When MnGaMoO6 (#102) is calculated with r²SCAN+U, the vibrational entropy (50 K) is 3.6 J/(mol K), the vibrational entropy (100 K) is 23.4 J/(mol K), the vibrational entropy (200 K) is 81.0 J/(mol K), the vibrational entropy (298 K) is 137.7 J/(mol K), the vibrational entropy (600 K) is 268.2 J/(mol K) and the vibrational entropy (1000 K) is 376.2 J/(mol K).

When AgSe3 (#139) is calculated with DFT-r2SCAN, the energy above hull is 102 meV/atom, the cohesive energy is 2.58 eV/atom, the states at Fermi level is 0.45 per eV per atom, the unenhanced Sommerfeld coefficient is 4.24 mJ/(mol K²) and the density is 6.74 g/cm³.

We ran PBEsol+DMFT on HfCoGa5 (#123) and found that its electronic heat capacity coefficient γ is 6.097 mJ/(mol K²).

When Ni2CoGe (#123) is calculated with DFT-r2SCAN, the energy above hull is 69 meV/atom, the cohesive energy is 4.60 eV/atom, the states at Fermi level is 0.40 per eV per atom, the unenhanced Sommerfeld coefficient is 3.76 mJ/(mol K²) and the density is 9.17 g/cm³.

We ran DFT-r2SCAN on ZrV6Sn6 (#191) and found that its energy above hull is 0.0 meV/atom, its cohesive energy is 4.34 eV/atom, its states at Fermi level is 0.41 per eV per atom, its unenhanced Sommerfeld coefficient is 12.5 mJ/(mol K²), its density is 7.76 g/cm³ and its formation energy with spin-orbit coupling is -0.241 eV/atom.

We ran DFT-r2SCAN on MnPtCu2 (P4/mmm) and found that its energy above hull is 59 meV/atom, its cohesive energy is 4.50 eV/atom, its states at Fermi level is 0.21 per eV per atom, its unenhanced Sommerfeld coefficient is 1.96 mJ/(mol K²), its density is 11.8 g/cm³ and its formation energy with spin-orbit coupling is -0.309 eV/atom.

We ran r²SCAN+rVV10 on BiSbP (#2) and found that its energy above hull is 93 meV/atom, its cohesive energy is 2.88 eV/atom, its states at Fermi level is 0.17 per eV per atom, its unenhanced Sommerfeld coefficient is 1.23 mJ/(mol K²), its density is 6.97 g/cm³ and its formation energy with spin-orbit coupling is 0.100 eV/atom.

When NdNiGe2 (#63) is calculated with r²SCAN+DMFT at 600 K with a fixed double counting (remark: 4f levels left out), the magnetic ions' share of the states at the poorer edge of the gap by DMFT, taken as 0 if there is no gap or a wide band sets it is 0.00 % and the electronic heat capacity coefficient by DMFT is 4.4 mJ/(mol K²).

We ran r²SCAN+rVV10 on Ca2Bi (#129) and found that its energy above hull is 56 meV/atom, its cohesive energy is 3.21 eV/atom, its states at Fermi level is 0.11 per eV per atom, its unenhanced Sommerfeld coefficient is 0.81 mJ/(mol K²), its density is 4.95 g/cm³ and its formation energy with spin-orbit coupling is -0.858 eV/atom.

When CoNi3Cu2 (P3m1) (+2.4% uniaxial strain along [11-20], other dimensions held) is calculated with PBEsol+DMFT, the electronic heat capacity coefficient γ is 60.96 mJ/(mol K²).

When WC-type NbN (#187) (-3% biaxial strain in the (10-10) plane) is calculated with PBEsol+DMFT, the electronic heat capacity coefficient γ is 0.464 mJ/(mol K²). In experiments on unstrained NbN (phase not stated), the Sommerfeld coefficient is 2.6 mJ/(mol K²) (low-temperature specific heat).

We ran DFT-r2SCAN on Ba4Sn3O10 (I4/mmm) and found that its isochoric heat capacity (50 K) is 76 J/(mol K), its isochoric heat capacity (100 K) is 187 J/(mol K), its isochoric heat capacity (200 K) is 303 J/(mol K), its isochoric heat capacity (298 K) is 355 J/(mol K), its isochoric heat capacity (600 K) is 403 J/(mol K) and its isochoric heat capacity (1000 K) is 416 J/(mol K).